Computed values

Compound	Symmetry	Method	Remark	Result
MoAg	P-6m2	PW91	-	unit cell volume (2 atoms) 33.27 Å³
ErReNi4	F-43m	PBEsol	doubtful	volume of the unit cell (24 atoms) 308.0 Å³
AgCu2Al2	P4/mbm	r2SCAN	-	unit-cell volume 141.5 Å³; number of formula units Z 2; volume per atom 14.15 Å³
Li8Hf7N12	C2/m	LDA	-	conventional cell volume (Z = 2) 544.9 Å³; volume per atom 10.09 Å³
K2Hg(CN)4	Fd-3m	BLYP	-	unit cell volume (Z = 8) 2295 Å³
YB2C	P42/mbc	r²SCAN+rVV10	-	unit cell volume (32 atoms) 343.0 Å³
Cd4ZnSe5	R3m	PBEsol	-	volume of the conventional unit cell (hexagonal axes) 808.0 Å³; number of formula units Z 3; volume per atom 26.93 Å³
MoO	P41	r2SCAN	-	unit cell volume 373.8 Å³; number of formula units Z 16
BaCu2O2	I41/amd	HSE06	-	conventional cell volume (Z = 4) 332.7 Å³
Hf8Cd2Al2N5	P-3m1	r2SCAN	-	cell volume (Z = 1) 258.9 Å³
HfSnS4	Pc	PBEsol	-	conventional cell volume 237.5 Å³; number of atoms in the cell 12
AgHg2InS4	I-42m	r²SCAN+rVV10	-	conventional cell volume 398.6 Å³; number of formula units Z 2